Calculated properties

When C11b niobium disilicide is calculated with SevenNet-l3i5 (machine-learned potential), the cell volume V is 87.57 Å³ and the number of atoms in the cell is 6.
When Os₆BSi₂ in P-62m is calculated with PET-OMat-S (machine-learned potential), the cell volume V is 116.6 Å³ and the number of formula units Z is 1.
When Ce₂LaO₃ in P-3m1 is calculated with SevenNet-0 (machine-learned potential), the cell volume V is 96.54 Å³, the number of formula units Z is 1 and the volume per atom is 16.09 Å³.
We ran DFT (r2SCAN) on TiZrGe in I4/mmm and found that its cell volume V (Z = 4) is 219.6 Å³.
When Au2HgSiSe4 in I-42m is calculated with WC, the cell volume V (Z = 2) is 404.7 Å³ and the volume per atom is 25.29 Å³.
We ran DFT (r2SCAN) on Cr₃Be₃C in Fd-3m and found that its cell volume V (112 atoms) is 1067 Å³.
When Ag₃ZnIn₈ in Pm-3m is calculated with DFT-PBEsol, the cell volume V (Z = 1) is 278.9 Å³.
We ran DFT (r2SCAN) on Zr₃AlN in Cmcm and found that its cell volume V (20 atoms) is 349.8 Å³.
When CoNiIn2 in P4/mmm is calculated with RPBE, the cell volume V (Z = 1) is 64.19 Å³.
When Pd₂GeSi in P2₁ is calculated with DFT-PBE, the cell volume V is 125.9 Å³ and the number of formula units Z is 2.
We ran DFT-PBEsol on xenotime YPO4 in I41/amd and found that its cell volume V is 284.5 Å³ and its number of formula units Z is 4.
When alpha-elemental tin is calculated with DFT (r2SCAN), the cell volume V (8 atoms) is 283.1 Å³.
We ran DFT (r2SCAN) on ordered NaLiTe₀.₅Se₀.₅ in R3m and found that its cell volume V (hexagonal axes) is 453.3 Å³ and its number of atoms in the cell is 18.
When ordered Si₀.₅Ge₀.₅ in P-6m2 is calculated with MS-B86bl, the cell volume V is 172.1 Å³, the number of atoms in the cell is 8 and the volume per atom is 21.52 Å³.
We ran r2SCAN+rVV10 on vacancy-ordered double perovskite rubidium hexachlorotitanate(IV) in Fm-3m and found that its cell volume V is 952.9 Å³ and its number of formula units Z is 4.
We ran DFT-PBEsol on Pb4TeSe3 in C2/m (remark: doubtful: it relaxed to a cell whose proportions differ from the given one's by over 8%) and found that its cell volume V is 472.2 Å³ and its number of formula units Z is 2.
We ran DFT-PBEsol on CaZn₂SnSi in I-4m2 and found that its cell volume V is 202.6 Å³ and its number of formula units Z is 2.
When LaNiAl3 in I4mm is calculated with PET-OMat-S (machine-learned potential), the cell volume V is 193.3 Å³, the number of atoms in the cell is 10 and the volume per atom is 19.33 Å³.
When CaAlOsO₅ in C2/c is calculated with DFT (r2SCAN), the cell volume V (Z = 4) is 386.9 Å³.
When diindium sulfide in Fmm2 is calculated with DFT (r2SCAN), the cell volume V (Z = 4) is 316.5 Å³.
We ran r2SCAN+rVV10 on magnesium metagermanate in P4mm and found that its cell volume V is 56.05 Å³, its number of formula units Z is 1 and its volume per atom is 11.21 Å³.
When zinc(II) oxide in P6₃mc is calculated with DFT-PBE, the cell volume V (Z = 4) is 98.62 Å³.
We ran DFT (r2SCAN) on Ge2Si3 in P63/mmc and found that its cell volume V is 185.2 Å³, its number of formula units Z is 2 and its volume per atom is 18.52 Å³.
When tinaksite (K₂NaCa₂TiSi₇O₁₉(OH)) is calculated with DFT (r2SCAN), the cell volume V (68 atoms) is 882.6 Å³.